Compound, Symmetry, Functional, Result
BaCeGeO₅, C2/c, DFT (r2SCAN), unit-cell volume (Z = 4) 528.6 Å³
NbW₂C₃, P6₃/mmc, DFT (PBEsol), unit-cell volume (12 atoms) 146.6 Å³
Li₂ZnSe₂, P3m1, DFT (r2SCAN), unit-cell volume 95.60 Å³; number of atoms in the cell 5
ZrNi₂Si₂, I4/mmm, PET-OMAD-S (machine-learned potential), unit-cell volume (Z = 2) 134.2 Å³
CaTiSeO₆, P3̄1m, SevenNet-0 (machine-learned potential), unit-cell volume 233.6 Å³; number of formula units Z 2
CdIrZn₂, I4̄m2, DFT (r2SCAN), unit-cell volume (8 atoms) 120.8 Å³
Tl₂AgSbSe₄, C2, r²SCAN+rVV10, unit-cell volume (16 atoms) 468.0 Å³; volume per atom 29.25 Å³
LiGdMo₂O₈, P2/c, r²SCAN+U, unit-cell volume 294.7 Å³; number of atoms in the cell 24
Ca4IrRh2PtSi4, Pm, MACE-MPA-0 (machine-learned potential), unit-cell volume (12 atoms) 240.9 Å³
Si₅C₄Ge, Imm2, DFT (r2SCAN), unit-cell volume 238.3 Å³; number of formula units Z 2
B1 HfC, -, MACE-MPA-0 (machine-learned potential), unit-cell volume (8 atoms) 100.6 Å³; volume per atom 12.57 Å³
HfTiMoCu, F4̄3m, r²SCAN+rVV10, unit-cell volume (Z = 4) 256.1 Å³
YZrSnC, P6₃mc, rVV10, unit-cell volume 163.0 Å³; number of atoms in the cell 8
Na₂MnF₅, P4/m, r²SCAN+U, unit-cell volume (8 atoms) 123.4 Å³
Cu2RhTiO6, P21, DFT (r2SCAN), unit-cell volume 817.6 Å³; number of formula units Z 8
Ga3PAsSb, Cm, DFT (PBEsol), unit-cell volume (Z = 2) 282.3 Å³; volume per atom 23.53 Å³
RbIn₂As₂, C2/m, r²SCAN+rVV10, unit-cell volume (Z = 2) 300.4 Å³
Al₂S₃, C2/m, PET-OMat-S (machine-learned potential), unit-cell volume 365.9 Å³; number of formula units Z 4
Mg3Cd3Se5Te, P3m1, PET-OMat-S (machine-learned potential), unit-cell volume (Z = 1) 353.0 Å³
Ag, -, optB88-vdW, unit-cell volume 71.25 Å³; number of atoms in the cell 4
Rb(O₂)₃F₂, C2/m, r²SCAN+rVV10, unit-cell volume 284.8 Å³; number of formula units Z 2
kesterite Cu2ZnSiS4, I-4, DFT (PBEsol), unit-cell volume 281.5 Å³; number of formula units Z 2
In2NP, P3m1, PW91, unit-cell volume 85.69 Å³; number of formula units Z 1
MgCdTe₂, P4̄m2, hybrid DFT (HSE06), unit-cell volume 138.9 Å³; number of formula units Z 1; volume per atom 34.73 Å³